Calculated properties

Calculations on hole carriers in MoP2 (molybdenum diphosphide) in #36 with HSE06 with spin–orbit coupling yield an absolute Seebeck coefficient S(T = 600 K) at doping level N = 1e+18 cm⁻³ of 1 uV/K, an absolute Seebeck coefficient S(T = 600 K) at doping level N = 1e+19 cm⁻³ of 1 uV/K, an absolute Seebeck coefficient S(T = 600 K) at doping level N = 1e+20 cm⁻³ of 3 uV/K and an absolute Seebeck coefficient S(T = 600 K) at doping level N = 1e+21 cm⁻³ of 10 uV/K.

With r2SCAN, we obtain for MoCr3Ga2C2 in #156 a ρλ along the worst axis of 142 ×10⁻¹⁶ Ω m² and a spin polarization of the current of 0.0 %.

Calculations on pyrochlore gadolinium ruthenate with r2SCAN yield an average linear thermal expansion coefficient at 100 K of 3.6 ppm/°C, an average linear thermal expansion coefficient at 200 K of 6.2 ppm/°C, an average linear thermal expansion coefficient at 300 K of 7.6 ppm/°C, an average linear thermal expansion coefficient at 400 K of 8.3 ppm/°C, an average linear thermal expansion coefficient at 500 K of 8.6 ppm/°C and an average linear thermal expansion coefficient at 700 K of 9.0 ppm/°C.

Calculations on n-type carriers in alpha-BaSn(PO4)2 with HSE06 with spin–orbit coupling yield an absolute Seebeck coefficient S(T = 600 K) at doping level N = 1e+18 cm⁻³ of -528 uV/K, an absolute Seebeck coefficient S(T = 600 K) at doping level N = 1e+19 cm⁻³ of -332 uV/K, an absolute Seebeck coefficient S(T = 600 K) at doping level N = 1e+20 cm⁻³ of -153 uV/K and an absolute Seebeck coefficient S(T = 600 K) at doping level N = 1e+21 cm⁻³ of -54 uV/K.

Calculations on Rb3TeF in #221 with LDA yield a computed E_gap of 2.23 eV.

Calculations on MgAg4Au5 in #123 with r2SCAN yield a number of electrons in occupied 4d states per Ag atom of 9.9, an E_F-referenced center of mass of the occupied Ag 4d partial DOS of -4.66 eV, a number of electrons in occupied 5d states per Au atom of 9.8 and an E_F-referenced center of mass of the occupied Au 5d partial DOS of -4.45 eV.

With r²SCAN+rVV10, we obtain for CuSbTe2 (copper antimony ditelluride) in #33 a magnitude of C_Q(Sb) of 146 MHz and a highest-frequency Sb NQR line of 40.2 MHz.

Calculations on MgZr3P in #221 with SCAN yield a cell volume per atom of 23.5 A^3/atom.

With r2SCAN, we obtain for Tl2Pd3(P2O7)2 in Imma a formation energy from the elements of -1.73 eV per atom.

With r2SCAN, we obtain for L21 Pd2ZrSn a position of the strongest Raman peak of 84 cm⁻¹.

With HSE06 with spin–orbit coupling, we obtain for hole carriers in AgScSe2 in #164 an absolute Seebeck coefficient S(T = 900 K) at doping level N = 1e+18 cm⁻³ of 578 uV/K, an absolute Seebeck coefficient S(T = 900 K) at doping level N = 1e+19 cm⁻³ of 387 uV/K, an absolute Seebeck coefficient S(T = 900 K) at doping level N = 1e+20 cm⁻³ of 237 uV/K and an absolute Seebeck coefficient S(T = 900 K) at doping level N = 1e+21 cm⁻³ of 141 uV/K.

Calculations on a nitrogen atom occupying an oxygen lattice site in BaBi2B4O10 in #14 (site multiplicity 4, Wyckoff letter e, coordinates 0.13 0.66 0.4) with r²SCAN with HSE06 band edges (remark: further charges may be stable) yield a zero-phonon transition energy for electron capture by the q = 0 defect of 2.88 eV, a Franck-Condon shift d_FC for capture of an electron by a center of charge 0 of 1.22 eV, an average phonon energy for electron capture in charge state 0 of 93 meV, a classical barrier for electron capture by multiphonon emission at a center of charge 0 of 0.57 eV, a vertical emission energy for radiative electron capture by the 0 state of 1.66 eV and a PL band width W(300 K) for electron capture by the 0 state of 0.81 eV.

With r2SCAN, we obtain for Ga6N3P2As in Pmm2 a density of electronic states g(E) within roughly 0.4 eV on either side of the Fermi level of 0.057 states/eV per atom.

With HSE06, we obtain for a SrLaTeSe(11-20) slab in #160 (6.6 Å thin film) a work function of 2.48 eV.

With r²SCAN+U, we obtain for BaCoIrO6 in #149 a m_e* in the ab plane of 1.9 m_e and a c-axis electron effective mass of 6.4 m_e.

With PET-OMat-S (machine-learned potential), we obtain for In2Ga3P4As in R3m a K_0 of 63 GPa.

With r2SCAN, we obtain for Zr2Ru4SnGe in #166 a shear modulus of elasticity of 110 GPa and a Young's modulus (Y) of 281 GPa.

Calculations on Y2MgHfO6 in #14 with r2SCAN yield a shortest Hf–O bond length of 2.06 Å, a shortest Mg–O bond length of 2.08 Å and a shortest Y–O bond length of 2.23 Å.

With r2SCAN, we obtain for AgPtTe4 in P2/m a shear modulus of elasticity of 24 GPa and a Young's modulus (Y) of 61 GPa.

With PBEsol, we obtain for an Al2BPAs2(11-20) slab in #156 (7.5 Å thin film) a computed E_g^dir of 0.751 eV.

With HSE06, we obtain for MgBeMn2Te4 in #160 (remark: not the ground state) a formation energy from the elements of -0.68 eV per atom.

Calculations on YbRuIrSi2 in #119 with r2SCAN yield a cell volume per atom of 16.4 A^3/atom.

Calculations on Ba2Ru2Ge2C in #12 with r2SCAN yield a number of electrons in occupied 5p states per Ba atom of 6.0, an E_F-referenced center of mass of the occupied Ba 5p partial DOS of -13.56 eV, a number of electrons in occupied 4d states per Ru atom of 7.4, an E_F-referenced center of mass of the occupied Ru 4d partial DOS of -2.67 eV, a number of electrons in occupied 4s states per Ge atom of 1.6 and an E_F-referenced center of mass of the occupied Ge 4s partial DOS of -8.51 eV.

Calculations on a Tm2Ni2Sn(1 1 0) slab in #127 (terminated by half a layer of Sn, with Tm beneath) with r2SCAN yield a perpendicular relaxation of the outermost tin atoms away from the slab's central plane of -0.11 Å.